Simulation summary

Compound; Space group; Method; Remark; Result
TaSi2C3; P63mc; r2SCAN; -; "unit cell volume (Z = 2) 139.5 Å³; volume per atom 11.62 Å³"
Hg4SnSe2Te3; R-3m; PBEsol; -; "unit cell volume (hexagonal axes) 781.6 Å³; number of atoms in the cell 30"
PdPtSn2S6; Cm; rev-vdW-DF2; -; unit cell volume (Z = 2) 468.8 Å³
CsRb2KH4; P4/mmm; N12; -; "unit cell volume 220.0 Å³; number of formula units Z 1"
Tl2Ge2Te3; C2/c; r2SCAN+rVV10; -; "unit cell volume 890.4 Å³; number of formula units Z 4"
Cu2OF3; P-1; r2SCAN; -; "unit cell volume 131.5 Å³; number of atoms in the cell 12; volume per atom 10.96 Å³"
PbGe8C7; P3m1; rev-vdW-DF2; doubtful: the cells may differ in a second way, such as a distortion that only some of them made, so their differences needn't come from the stated change; "unit cell volume 234.9 Å³; number of atoms in the cell 16; volume per atom 14.68 Å³"
Mn2InSbO6; P1; r2SCAN+U; -; "unit cell volume 249.6 Å³; number of atoms in the cell 20"
SnSi2; I4/mmm; r2SCAN+D3(BJ); -; "unit cell volume 113.9 Å³; number of atoms in the cell 6"
ordered MgS0.5Se0.5; P-4m2; PBEsol; -; unit cell volume (4 atoms) 97.10 Å³
HfPdSi; Pnma; r2SCAN; -; "unit cell volume 192.2 Å³; number of atoms in the cell 12"
La3C4Cl; Immm; r2SCAN+rVV10; -; "unit cell volume 303.0 Å³; number of atoms in the cell 16"
CuAg2ZnGa; Imm2; r2SCAN; -; "unit cell volume (10 atoms) 155.0 Å³; volume per atom 15.50 Å³"
Ru2Co3Ni2; R3m; PBEsol; not the ground state; "unit cell volume (hexagonal axes, Z = 3) 239.5 Å³; volume per atom 11.41 Å³"
ScCuGa; P-62m; r2SCAN; -; unit cell volume (9 atoms) 144.8 Å³
FeZn6; Fm-3m; r2SCAN; -; "unit cell volume 406.0 Å³; number of formula units Z 4"
ordered Ga0.75Al0.25Se; P3m1; rev-vdW-DF2; -; "unit cell volume (8 atoms) 199.9 Å³; volume per atom 24.99 Å³"
Mo2S2SeTe; Pm; r2SCAN+D3(BJ); -; unit cell volume (6 atoms) 123.1 Å³
ordered InTe0.5Se0.5; R3m; optB88-vdW; -; unit cell volume (hexagonal axes, 12 atoms) 411.9 Å³
ThMn2GaGe; I4mm; r2SCAN; -; "unit cell volume 190.4 Å³; number of atoms in the cell 10; volume per atom 19.04 Å³"
AlBiO3; C2/m; HSE06; -; unit cell volume (Z = 4) 243.7 Å³
BaBiAgSSe2; Cmcm; PBEsol; -; "unit cell volume 616.8 Å³; number of formula units Z 4"
PbSnSe2; R-3m; PBEsol; -; unit cell volume (hexagonal axes, 12 atoms) 326.7 Å³
VNO5; P4/nmm; PBEsol+U+D3(BJ)-ATM; -; "unit cell volume 142.1 Å³; number of formula units Z 2; volume per atom 10.15 Å³"
SrTiNiAs2; C2; MACE-MPA-0 (machine-learned potential); -; unit cell volume (Z = 6) 615.5 Å³
hexagonal CdSe; -; PBEsol; -; "unit cell volume (4 atoms) 115.0 Å³; volume per atom 28.74 Å³"
ZnSnO2; I4mm; r2SCAN; -; "unit cell volume 127.2 Å³; number of formula units Z 2; volume per atom 15.90 Å³"
Cs3OsS4; I4/mmm; r2SCAN; -; "unit cell volume (Z = 2) 537.3 Å³; volume per atom 33.58 Å³"
TaMnB; P-62m; r2SCAN; -; unit cell volume (9 atoms) 98.37 Å³
TiTaSiGe; Pmmm; PBE; -; "unit cell volume (8 atoms) 128.2 Å³; volume per atom 16.02 Å³"
Zn6TeS5; P31m; Stillinger-Weber (force field); -; unit cell volume (Z = 1) 256.1 Å³
BaTiO3; C2221; PET-OMAD-S+D3(BJ) (machine-learned potential); -; "unit cell volume 762.6 Å³; number of formula units Z 12"